Computed values

PdTiTe2 (palladium titanium telluride) (P21/c, No. 14) / r2SCAN+rVV10 / states at Fermi level with spin-orbit coupling: 0.13 per eV per atom
InAl2SnS6 (indium aluminum tin sulfide) (C2/c, No. 15) / r2SCAN / states at Fermi level with spin-orbit coupling: 0.20 per eV per atom
Y5Ge2Sb (I4/mcm) / r2SCAN / states at Fermi level with spin-orbit coupling: 0.66 per eV per atom
Sc5Sn3P (P63/mcm) / r2SCAN / states at Fermi level with spin-orbit coupling: 0.37 per eV per atom
Ba2CeUAs4 (P2/m) / r2SCAN+rVV10 / states at Fermi level with spin-orbit coupling: 0.86 per eV per atom
LaBi2RuO8 (lanthanum bismuth ruthenium oxide) (Cmmm, No. 65) / r2SCAN / states at Fermi level with spin-orbit coupling: 0.27 per eV per atom
HfCu6Al6 intermetallic (Immm, No. 71) / r2SCAN / states at Fermi level with spin-orbit coupling: 0.30 per eV per atom / cohesive energy with spin-orbit coupling: 4.26 eV/atom
BaPdBiSb (barium palladium bismuth antimonide) (Cmcm, No. 63) / r2SCAN+rVV10 / states at Fermi level with spin-orbit coupling: 0.31 per eV per atom
V4Mo3Pt intermetallic (P4/mmm, No. 123) / r2SCAN / states at Fermi level with spin-orbit coupling: 0.65 per eV per atom
MgNiRhSb (F-43m) / r2SCAN / states at Fermi level with spin-orbit coupling: 0.61 per eV per atom
PtAgAuZn (P4mm) / r2SCAN / states at Fermi level with spin-orbit coupling: 0.26 per eV per atom
Sc6AuC4 (scandium gold carbide) (Cmcm, No. 63) / r2SCAN / states at Fermi level with spin-orbit coupling: 0.34 per eV per atom
HfIr7 (Fm-3m) / r2SCAN / states at Fermi level with spin-orbit coupling: 0.63 per eV per atom / cohesive energy with spin-orbit coupling: 6.75 eV/atom
Ag5Te6 (silver telluride) (C2/m, No. 12) / r2SCAN+rVV10 / states at Fermi level with spin-orbit coupling: 0.53 per eV per atom
HfAuGe2 (P4/nmm) / r2SCAN / states at Fermi level with spin-orbit coupling: 0.37 per eV per atom
Y5Ni2Au2 (Cmce) / r2SCAN / states at Fermi level with spin-orbit coupling: 0.68 per eV per atom